Computed values

| formula | symmetry | functional | result |
|---|---|---|---|
| Na₂NpO₃ | C2/m | r2SCAN | electron effective mass along [100] 11 mₑ; electron effective mass along the b axis 29 mₑ |
| FO₃ScTe | Pnna | r2SCAN | electron effective mass along the c axis 0.81 mₑ; electron effective mass along [100] 1.1 mₑ; electron effective mass along the b axis 14 mₑ |
| Tl2InTiBr6 | P-1 | r²SCAN+U+rVV10 | electron effective mass at 8° from [101] 1.2 mₑ; electron effective mass at 19° from [10−1] 2.4 mₑ; electron effective mass at 19° from the normal to the ac plane 6.8 mₑ |
| NbSe₄Ta | P-6m2 | r²SCAN+rVV10 | m_e* in the ab plane 1.7 mₑ; electron effective mass along the c axis 8.9 mₑ |